First-principles data

Task: estimate the r²SCAN result for Mn2Co5As in P4/mmm.
Answer: unit-cell volume (8 atoms) 94.08 Å³